Formula & Symmetry & Functional & Result \\
\hline
orthorhombic SrCaIrPtSn4 & Amm2, No. 38 & PBEsol & conventional cell volume 368.0 Å³; number of atoms in the cell 16 \\
monoclinic zirconium chloride (ZrCl4) & P2/c, No. 13 & LDA & unit cell volume (10 atoms) 248.0 Å³; volume per atom 24.80 Å³ \\
monoclinic Rb2SrB3CN2 & C2, No. 5 & r2SCAN+rVV10 & volume of the conventional unit cell (36 atoms) 945.7 Å³ \\
tetragonal ZrTaMn2Ir2Al2 & P-4m2, No. 115 & r2SCAN & unit cell volume 123.7 Å³; number of atoms in the cell 8 \\
tetragonal RhCo2Fe9 & P4/mmm, No. 123 & PBEsol & cell volume (Z = 1) 122.1 Å³ \\
rhombohedral MgZn4S3Se2 & R3m, No. 160 & PBE & volume of the conventional unit cell (hexagonal axes) 663.3 Å³; number of atoms in the cell 30 \\
orthorhombic C5H12Cl2N2Pd & P212121, No. 19 & r2SCAN+rVV10 & volume of the unit cell (88 atoms) 846.8 Å³ \\
trigonal HfPd2P2 & P-3m1, No. 164 & r2SCAN+rVV10 & unit-cell volume (Z = 1) 80.99 Å³ \\